crystal	symmetry	method	result
Fe2NiPd9	P4/mmm	DFT-r2SCAN	iron 3d density of states at the Fermi energy per eV per iron atom 0.49; nickel 3d density of states at the Fermi energy per eV per nickel atom 1.48; palladium 4d density of states at the Fermi energy per eV per palladium atom 0.62
RhZnIn	Cmcm, No. 63	DFT-r2SCAN	plasma energy ħω_p 5.52 eV; root-mean-square Fermi velocity 6.56 ×10⁵ m/s; electrical resistivity times electron MFP 11.2 ×10⁻¹⁶ Ω m²; minimum plasma energy ħω_p 3.74 eV; largest principal plasma frequency 6.51 eV; best-axis ρλ 8.80 ×10⁻¹⁶ Ω m²